DFT-r2SCAN run on Cu₃Al in which gold replaces 9 of 18 copper atoms finished: relative volume change upon formation from the pure elements = -2.84 %, formation energy = -0.244 eV/atom, energy with respect to the most stable combination of other phases = -0.010 eV/atom
DFT-r2SCAN run on Au₇In₃ with 21/42 of the Au sublattice occupied by Ag and 5/18 of the In sublattice by Sb (remark: it fails the test of stability) finished: relative volume change upon formation from the pure elements = -5.69 %, formation energy = -0.0822 eV/atom, energy with respect to the most stable combination of other phases = 0.0411 eV/atom